Calculated properties

compound; space group; system; method; remark; result
triclinic Co(VO)2(PO4)2·4H2O; P-1; 300 K; r2SCAN+U; -; median vg of heat-carrying phonons 2.8 km s⁻¹
Hf2SiGeO8; C222; -; r2SCAN+D3(BJ); -; "relative permittivity εr (electronic contribution, averaged over directions) 3.781; direction-averaged n(0) 1.944"
trigonal RbCu3Se2; P-3m1; -; r2SCAN+rVV10; -; "mean onsite force constant of the rubidium atoms 31 N/m; mean onsite force constant of the copper atoms 103 N/m; mean onsite force constant of the selenium atoms 140 N/m"
tetragonal MgGaAlTe4; I-4; -; r²SCAN; -; magnetic moment per atom 0.0 μ_B/atom
tetragonal PuSn2; I41/amd; -; r²SCAN; -; "modulus of elasticity in shear 29.3 GPa; Young's modulus 75.5 GPa; Poisson's ratio ν 0.29; ρ_calc 10.2 g/cc; inverse volume compressibility 59.4 GPa; universal anisotropy index (5G_V/GR + KV/KR − 6) 0.43"
rhombohedral Sr3ZnPtO6; R-3c; missing Zn atom (V_Zn); DD-RSH-CAM; further charges may be stable; "acceptor level (0/−1) above Ev 1.31 eV; acceptor level (0/−1) below Ec 4.36 eV; double acceptor level (−1/−2) above Ev 1.79 eV; double acceptor level (−1/−2) below Ec 3.88 eV"
FeNi4Pt; Amm2; -; GGA-PBEsol; -; E_form -0.1 eV per atom
In2Se3-oct on PtO2; -; -; r2SCAN+rVV10; -; "interface binding energy 14.56 meV/Å²; interfacial distance 3.001 Å; interface dipole -0.144 eV"